Simulation summary

According to GGA-PBE, intermetallic ScFe2Co (space group R-3m, rhombohedral) has a conventional cell volume (hexagonal axes, 36 atoms) of 494.3 Å³ and a volume per atom of 13.73 Å³.